Q: What does r²SCAN+rVV10 give for C9H15N3O6S [P-1]?
A: The convex hull distance ΔE_hull is 113 meV per atom, the cohesive energy E_c is 4.62 eV atom⁻¹ and the crystal density is 1.66 g/cc.

Q: What does r2SCAN give for monoclinic Cu₂Na₂B₁₂O₂₁ [C2/c]?
A: The convex hull distance ΔE_hull is 4 meV per atom, the cohesive energy E_c is 6.27 eV atom⁻¹ and the crystal density is 2.72 g/cc.

Q: What does r2SCAN give for tetragonal RuBaK₂O₄ [I-4m2]?
A: The convex hull distance ΔE_hull is 52 meV per atom, the cohesive energy E_c is 4.44 eV atom⁻¹ and the crystal density is 4.53 g/cc.

Q: What does r²SCAN+U give for monoclinic CoHgCuF₆ [C2/c]?
A: The convex hull distance ΔE_hull is 34 meV per atom, the crystal density is 5.99 g/cc and the formation energy with SOC is -1.909 eV atom⁻¹.

Task: estimate the r²SCAN+U result for monoclinic Sn₂Ti₃Mn₃Li₄O₁₆ [Cm].
Answer: convex hull distance ΔE_hull 37 meV per atom, crystal density 4.58 g/cc and formation energy with SOC -2.486 eV atom⁻¹

Q: What does r²SCAN+U give for monoclinic CrScSr₂O₆ [C2/m]?
A: The convex hull distance ΔE_hull is 60 meV per atom and the crystal density is 5.07 g/cc.

Q: What does r²SCAN+rVV10 give for triclinic C₄H₈AsOPS₂ [P-1]?
A: The convex hull distance ΔE_hull is 98 meV per atom, the cohesive energy E_c is 4.11 eV atom⁻¹ and the crystal density is 2.11 g/cc.

Task: estimate the r²SCAN+rVV10 result for monoclinic TcHg₂Br₈ [C2/m].
Answer: convex hull distance ΔE_hull 25 meV per atom, cohesive energy E_c 2.35 eV atom⁻¹, crystal density 5.67 g/cc and formation energy with SOC -0.523 eV atom⁻¹

Task: estimate the r²SCAN+rVV10 result for Cs2Rb2CdP2 [R-3m].
Answer: convex hull distance ΔE_hull 10 meV per atom, cohesive energy E_c 2.11 eV atom⁻¹ and crystal density 3.47 g/cc

Q: What does r2SCAN give for TbHo2TmN4 [P2/m] (remark: 4f levels left out)?
A: The convex hull distance ΔE_hull is 7 meV per atom and the crystal density is 10.36 g/cc.

Q: What does r²SCAN+rVV10 give for orthorhombic CuCeBaTeS₂ [Cmcm]?
A: The convex hull distance ΔE_hull is 54 meV per atom, the cohesive energy E_c is 4.99 eV atom⁻¹, the crystal density is 5.13 g/cc and the formation energy with SOC is -1.755 eV atom⁻¹.

Task: estimate the r²SCAN+U+rVV10 result for monoclinic CrGe₂F₆ [C2/c].
Answer: convex hull distance ΔE_hull 176 meV per atom and crystal density 4.07 g/cc

Q: What does r²SCAN+rVV10 give for MgZn2Te3 [Cc]?
A: The convex hull distance ΔE_hull is 15 meV per atom, the cohesive energy E_c is 2.80 eV atom⁻¹, the crystal density is 4.99 g/cc and the formation energy with SOC is -0.675 eV atom⁻¹.

Q: What does r²SCAN+U give for elpasolite CrKCs₂F₆?
A: The convex hull distance ΔE_hull is 0.0 meV per atom and the crystal density is 4.30 g/cc.

Task: estimate the r²SCAN+rVV10 result for tetragonal SnCs₂I₅Br [I4mm].
Answer: convex hull distance ΔE_hull 6 meV per atom, cohesive energy E_c 2.67 eV atom⁻¹, crystal density 4.80 g/cc and formation energy with SOC -1.132 eV atom⁻¹

Q: What does r2SCAN give for Na2Ga2O3 [C2/m]?
A: The convex hull distance ΔE_hull is 17 meV per atom, the cohesive energy E_c is 4.12 eV atom⁻¹ and the crystal density is 4.22 g/cc.

Task: estimate the r²SCAN+rVV10 result for monoclinic LiSbO₂ [P2₁/c].
Answer: convex hull distance ΔE_hull 7 meV per atom, cohesive energy E_c 4.30 eV atom⁻¹, crystal density 4.51 g/cc and formation energy with SOC -1.767 eV atom⁻¹

Task: estimate the r²SCAN+rVV10 result for K3LuSb2 [Ibam].
Answer: convex hull distance ΔE_hull 1 meV per atom, cohesive energy E_c 2.93 eV atom⁻¹, crystal density 3.66 g/cc and formation energy with SOC -0.774 eV atom⁻¹

Q: What does r2SCAN give for SrTiSi3O9 [P-6c2]?
A: The convex hull distance ΔE_hull is 8 meV per atom, the cohesive energy E_c is 6.47 eV atom⁻¹ and the crystal density is 3.35 g/cc.

Task: estimate the r²SCAN+rVV10 result for C13H23BrO [P21].
Answer: convex hull distance ΔE_hull 73 meV per atom, cohesive energy E_c 4.37 eV atom⁻¹ and crystal density 1.49 g/cc

Task: estimate the r2SCAN result for monoclinic CsH₂PO₃ [P2₁/c].
Answer: convex hull distance ΔE_hull 8 meV per atom, cohesive energy E_c 4.22 eV atom⁻¹ and crystal density 3.14 g/cc

Task: estimate the r²SCAN+rVV10 result for monoclinic HfRbCsSe₃ [C2/c].
Answer: convex hull distance ΔE_hull 36 meV per atom, cohesive energy E_c 4.29 eV atom⁻¹, crystal density 4.98 g/cc and formation energy with SOC -1.559 eV atom⁻¹

Q: What does r²SCAN+rVV10 give for triclinic Sr₂Sn(Se₄)(OH)₆·6H₂O [P-1]?
A: The convex hull distance ΔE_hull is 0.0 meV per atom, the cohesive energy E_c is 3.83 eV atom⁻¹, the crystal density is 3.33 g/cc and the formation energy with SOC is -1.281 eV atom⁻¹.

Q: What does r²SCAN+rVV10 give for rhombohedral In₂TlNaBr₈ [R32]?
A: The convex hull distance ΔE_hull is 62 meV per atom, the cohesive energy E_c is 2.79 eV atom⁻¹, the crystal density is 4.50 g/cc and the formation energy with SOC is -1.055 eV atom⁻¹.

Q: What does r²SCAN+U give for K2MnCl2F2 [I4/mmm]?
A: The convex hull distance ΔE_hull is 0.0 meV per atom and the crystal density is 2.79 g/cc.

Q: What does r²SCAN+rVV10 give for K6I5Br [C2/m]?
A: The convex hull distance ΔE_hull is 4 meV per atom, the cohesive energy E_c is 2.93 eV atom⁻¹, the crystal density is 3.16 g/cc and the formation energy with SOC is -1.724 eV atom⁻¹.

Task: estimate the r²SCAN+U result for tetragonal CrFeCuO₄ [P4₁22].
Answer: convex hull distance ΔE_hull 39 meV per atom and crystal density 5.39 g/cc

Q: What does r²SCAN+U give for tetragonal VTiSr₃O₇ [I4mm]?
A: The convex hull distance ΔE_hull is 4 meV per atom and the crystal density is 5.13 g/cc.

Task: estimate the r²SCAN+rVV10 result for CsYSe4 [P4/nbm].
Answer: convex hull distance ΔE_hull 0.0 meV per atom, cohesive energy E_c 4.04 eV atom⁻¹ and crystal density 5.10 g/cc

As measured, Ti2Ca3O7 (Cmc21) has a density of 3.75 g/cm³ (annealed at 1200 C).
Task: estimate the r2SCAN result for tetragonal Ti₂Ca₃O₇ [I4/mmm].
Answer: convex hull distance ΔE_hull 47 meV per atom, cohesive energy E_c 6.32 eV atom⁻¹ and crystal density 3.79 g/cc

Task: estimate the r²SCAN+U result for tetragonal Cu₂GdNaF₈ [I422].
Answer: convex hull distance ΔE_hull 0.0 meV per atom and crystal density 5.08 g/cc

Task: estimate the r²SCAN+U result for monoclinic Co₃Cu₅Sr₆Ba₂O₂₄ [P2].
Answer: convex hull distance ΔE_hull 139 meV per atom and crystal density 6.04 g/cc